DFT results

| Formula | Space group | Method | Magnetization M [μB/atom] |
|---|---|---|---|
| NbCO$_4$ | Cmmm | r2SCAN+D4 | 0.00 |